{"formula": "NpY2Cs3Te6", "sg": "#12", "xc": "r²SCAN+rVV10", "calculated least direct gap [eV]": 1.23, "calculated band gap with spin-orbit coupling [eV]": 0.89}
{"formula": "Tl5KBr6", "sg": "#12", "xc": "r²SCAN+rVV10", "calculated least direct gap [eV]": 2.77, "calculated band gap with spin-orbit coupling [eV]": 2.49}